We ran rev-vdW-DF2 on PbIn2S2Te2 [R3m, #160] and found that its cell volume V (hexagonal axes) is 585.4 Å³, its number of formula units Z is 3 and its volume per atom is 27.88 Å³.
When ZrCuSn [Pnma] is calculated with GGA-PBEsol, the cell volume V is 218.4 Å³, the number of formula units Z is 4 and the volume per atom is 18.20 Å³.
We ran r2SCAN+rVV10 on Y2SbAs [P63/mmc, #194] and found that its cell volume V is 217.8 Å³ and its number of formula units Z is 2.
We ran GFN1-xTB (tight binding) on WMo3Se8 [P-6m2, #187] and found that its cell volume V is 236.9 Å³ and its number of formula units Z is 1.
We ran PET-MAD-S 1.6 (machine-learned potential) on beryllium silicon nitride (BeSiN2) [P-6m2, #187] and found that its cell volume V is 38.32 Å³ and its number of atoms in the cell is 4.
We ran r²SCAN on alpha-cadmium orthotellurate and found that its cell volume V is 251.0 Å³ and its number of atoms in the cell is 20.
When Sc3As2S [Immm] is calculated with r²SCAN, the cell volume V (12 atoms) is 235.1 Å³.
We ran r2SCAN+rVV10 on Cs3PtGe4 [Pmmn, #59] and found that its cell volume V (16 atoms) is 553.9 Å³.
When rubidium niobate (RbNbO3) [P4mm, #99] is calculated with SevenNet-l3i5+D3(BJ) (machine-learned potential), the cell volume V (5 atoms) is 83.57 Å³.
We ran HSEsol on TaNb2Au6In3 [Cmmm, #65] and found that its cell volume V is 429.2 Å³ and its number of atoms in the cell is 24.
When TaPt2 [Cmcm] is calculated with r2SCAN+SOC, the cell volume V (Z = 4) is 192.9 Å³ and the volume per atom is 16.08 Å³.
When MoCo2 [Cmcm] is calculated with r²SCAN, the cell volume V (12 atoms) is 141.1 Å³.
When Ru2NiCu [R-3m] is calculated with GGA-PBE, the cell volume V (hexagonal axes) is 153.9 Å³ and the number of formula units Z is 3.
When Mo11Re2Ge2 [I4/mmm, #139] is calculated with r²SCAN, the cell volume V (Z = 2) is 461.1 Å³.
When beta-NaFeO2-type lithium indium diselenide is calculated with HSE, the cell volume V (Z = 4) is 422.7 Å³ and the volume per atom is 26.42 Å³.
When SrMgAg5 [I-4m2] is calculated with PET-MAD-S 1.6 (machine-learned potential), the cell volume V (14 atoms) is 290.5 Å³.
When YV4Ag3O12 [C2/m, #12] is calculated with PBE+U, the cell volume V (Z = 2) is 442.8 Å³ and the volume per atom is 11.07 Å³.
We ran r2SCAN+U+rVV10 on CuNi3O4 [P4122, #91] and found that its cell volume V is 293.4 Å³ and its number of formula units Z is 4.
We ran PBE+D3(BJ) on W2Re2S5Se3 [P3m1] and found that its cell volume V (12 atoms) is 218.9 Å³.
We ran GFN1-xTB (tight binding) on ZrMoS4 [R3m] (remark: doubtful: it relaxed to a cell whose proportions differ from the given one's by over 8%) and found that its cell volume V (hexagonal axes, Z = 3) is 347.9 Å³.
When GePb3C3Sn [Amm2, #38] is calculated with HSE, the cell volume V (Z = 2) is 330.4 Å³ and the volume per atom is 20.65 Å³.
We ran r2SCAN+U+rVV10 on Mn3WO6 [R-3, #148] and found that its cell volume V (hexagonal axes) is 711.6 Å³ and its number of atoms in the cell is 60.
When platinum (Pt) is calculated with r²SCAN, the cell volume V is 61.34 Å³ and the number of atoms in the cell is 4.
When ThSnTe3 [P21/m, #11] is calculated with r²SCAN, the cell volume V (Z = 2) is 347.6 Å³.